According to r2SCAN, the 193Ir nuclear gamma resonance (NGR) spectrum of Ir3TiHf2 (Immm, orthorhombic) has an average isomer shift relative to Ir metal of 1.48 mm/s.

According to r2SCAN, the 193Ir nuclear gamma resonance (NGR) spectrum of IrP3O9 (Cc, monoclinic) has an average isomer shift relative to Ir metal of -2.80 mm/s.